{"compound": "Mn2ZnN", "space_group": "Cmcm, no. 63", "method": "r2SCAN meta-GGA", "unit cell volume [Å³]": 187.8, "number of formula units Z": 4}
{"compound": "Rb2Hg4ScAlTe8", "space_group": "P222", "method": "r2SCAN meta-GGA", "unit-cell volume [Å³]": 625.7, "number of formula units Z": 1, "volume per atom [Å³]": 39.10}
{"compound": "Sc2Pt2Se7", "space_group": "Fd-3m", "method": "DFT (PBEsol)", "unit cell volume [Å³]": 1904, "number of atoms in the cell": 88, "volume per atom [Å³]": 21.63}
{"compound": "CdCl2-type NiCl2", "space_group": "R-3m", "method": "r2SCAN-L", "conventional cell volume (hexagonal axes, 9 atoms) [Å³]": 187.9, "volume per atom [Å³]": 20.88}
{"compound": "NiFe2", "space_group": "Fm-3m, no. 225", "method": "r2SCAN meta-GGA", "unit cell volume (12 atoms) [Å³]": 165.0, "volume per atom [Å³]": 13.75}
{"compound": "Cd2SnPbAs4", "space_group": "I-42m, no. 121", "method": "HISS", "unit cell volume (Z = 2) [Å³]": 456.1}
{"compound": "Ta4Au", "space_group": "Fmmm", "method": "r2SCAN meta-GGA", "volume of the conventional unit cell [Å³]": 357.6, "number of formula units Z": 4}
{"compound": "TiW", "space_group": "Fd-3m, no. 227", "method": "r2SCAN meta-GGA", "volume of the conventional unit cell (16 atoms) [Å³]": 257.9}
{"compound": "WReSe2Te2", "space_group": "P3m1", "method": "r2SCAN+D3(BJ)", "unit cell volume (6 atoms) [Å³]": 138.2}
{"compound": "zinc chromate", "space_group": "Cmcm, no. 63", "method": "r2SCAN+rVV10", "volume of the conventional unit cell (Z = 4) [Å³]": 280.8, "volume per atom [Å³]": 11.70}
{"compound": "Sn2Si", "space_group": "C2/m, no. 12", "method": "r2SCAN+SOC", "unit cell volume (12 atoms) [Å³]": 353.4, "volume per atom [Å³]": 29.45}
{"compound": "MgZn3C4N8", "space_group": "C2, no. 5", "method": "DFT (PBEsol)", "conventional cell volume [Å³]": 423.9, "number of atoms in the cell": 32}
{"compound": "LiMg(SO4)F", "space_group": "P-1, no. 2", "method": "HSE06 hybrid DFT", "volume of the conventional unit cell [Å³]": 178.1, "number of atoms in the cell": 16}
{"compound": "CrWO4", "space_group": "Cmmm", "method": "r2SCAN+U", "volume of the conventional unit cell (12 atoms) [Å³]": 128.3}
{"compound": "Ta4FeCo", "space_group": "I422, no. 97", "method": "EAM (force field)", "volume of the unit cell (Z = 2) [Å³]": 188.7}
{"compound": "Nb5Ga", "space_group": "Cmmm", "method": "r2SCAN meta-GGA", "conventional cell volume [Å³]": 209.8, "number of formula units Z": 2}
{"compound": "Cu2Ag", "space_group": "Cmcm, no. 63", "method": "DFT (PBEsol)", "unit cell volume (Z = 4) [Å³]": 158.2}
{"compound": "ThSiTe", "space_group": "I4/mmm", "method": "r2SCAN meta-GGA", "unit cell volume (12 atoms) [Å³]": 322.9}
{"compound": "YZnSbO", "space_group": "P4/nmm", "method": "r2SCAN meta-GGA", "unit cell volume (Z = 2) [Å³]": 156.3, "volume per atom [Å³]": 19.54}
{"compound": "FeNiSi", "space_group": "P-62m, no. 189", "method": "r2SCAN meta-GGA", "unit cell volume (Z = 3) [Å³]": 103.9, "volume per atom [Å³]": 11.54}
{"compound": "KPaOF4", "space_group": "P-1, no. 2", "method": "r2SCAN meta-GGA", "cell volume (14 atoms) [Å³]": 244.7}
{"compound": "In4AlAs2Sb3", "space_group": "R3m", "method": "DFT (PBE)", "unit cell volume (hexagonal axes) [Å³]": 972.7, "number of formula units Z": 3}
{"compound": "silicon carbide", "space_group": "P3m1, no. 156", "method": "GFN1-xTB (tight binding)", "conventional cell volume [Å³]": 112.9, "number of atoms in the cell": 10, "volume per atom [Å³]": 11.29}
{"compound": "WC-type zirconium monotelluride", "method": "PET-OMAD-S (machine-learned potential)", "cell volume V [Å³]": 46.80, "number of atoms in the cell": 2}
{"compound": "AsTeSe2", "space_group": "C2/c, no. 15", "method": "r2SCAN+D4", "unit cell volume (Z = 8) [Å³]": 1028, "volume per atom [Å³]": 32.11}
{"compound": "HfSn3O8", "space_group": "Immm, no. 71", "method": "RPBE", "conventional cell volume [Å³]": 317.5, "number of atoms in the cell": 24}
{"compound": "WNbCo3Al3", "space_group": "P4mm, no. 99", "method": "DFT (PBEsol)", "volume of the unit cell (Z = 1) [Å³]": 107.1}
{"compound": "K2CuCl4", "space_group": "P4/mmm, no. 123", "method": "DFT (PBEsol)", "remark": "not the ground state", "cell volume V [Å³]": 200.1, "number of atoms in the cell": 7}
{"compound": "LiScAl2", "space_group": "P4/mmm, no. 123", "method": "r2SCAN+rVV10", "unit-cell volume (4 atoms) [Å³]": 70.60, "volume per atom [Å³]": 17.65}
{"compound": "Tl2SrO4", "space_group": "Pnma", "method": "r2SCAN meta-GGA", "volume of the conventional unit cell [Å³]": 406.6, "number of formula units Z": 4}
{"compound": "In7As5S3", "space_group": "R3m, no. 160", "method": "r2SCAN meta-GGA", "cell volume (hexagonal axes, Z = 3) [Å³]": 1274}
{"compound": "TiRhCuSn", "space_group": "F-43m, no. 216", "method": "DFT-LDA", "unit cell volume [Å³]": 235.1, "number of atoms in the cell": 16}